{"formula": "ZnCd₂TeO₆", "sg": "R3", "xc": "HSE06", "volume of the unit cell (hexagonal axes, Z = 3) [Å³]": 370.2, "volume per atom [Å³]": 12.34}
{"formula": "Ga₃Ru₂Ti₃", "sg": "P6̄2m", "xc": "r²SCAN", "conventional cell volume [Å³]": 124.6, "number of formula units Z": 1}